A (111)-oriented surface of Ni6BSn2 [Fm-3m, no. 225] (4.3 Å thick film) was studied in PBEsol+DMFT, where its Sommerfeld coefficient γ equals 29.628 mJ/(mol K²).
IrCo2Al [P4/mmm, no. 123] was studied in PBEsol+DMFT, where its Sommerfeld coefficient γ equals 19.680 mJ/(mol K²).
Within PBEsol+DMFT, the (001) surface of ScTiP [P4/nmm] (14.1 Å film) is found to have a Sommerfeld coefficient γ of 6.285 mJ/(mol K²).
Within PBEsol+DMFT, a (100)-oriented surface of CaCo2B2N [I4/mmm, no. 139] (5.1 Å thick film) is found to have a Sommerfeld coefficient γ of 18.168 mJ/(mol K²).
TiFe2In [P4/mmm, no. 123] was studied in PBEsol+DMFT, where its Sommerfeld coefficient γ equals 24.116 mJ/(mol K²).
Zr2FeZn3 [R-3m, no. 166] was studied in PBEsol+DMFT, where its Sommerfeld coefficient γ equals 23.988 mJ/(mol K²).
IrRu7 [Fm-3m, no. 225] was studied in PBEsol+DMFT, where its Sommerfeld coefficient γ equals 23.680 mJ/(mol K²).
Within PBEsol+DMFT, ScCo2Zn [Cmcm, no. 63] is found to have a Sommerfeld coefficient γ of 9.868 mJ/(mol K²).
A thin (100)-oriented layer of CaFeNiAs2 (thickness t ≈ 8 Å) was studied in PBEsol+DMFT (remark: not the ground state), where its Sommerfeld coefficient γ equals 30.870 mJ/(mol K²).
Within PBEsol+DMFT, Ta2NbWC2 [P3m1, no. 156] is found to have a Sommerfeld coefficient γ of 5.166 mJ/(mol K²).
Within PBEsol+DMFT, ZrNi2Si2 [I4/mmm, no. 139] (at 10 GPa) is found to have a Sommerfeld coefficient γ of 6.110 mJ/(mol K²).
Ti3Cu4 [I4/mmm, no. 139] ((001) in-plane biaxial strain of -1.2%) was studied in PBEsol+DMFT, where its Sommerfeld coefficient γ equals 16.422 mJ/(mol K²).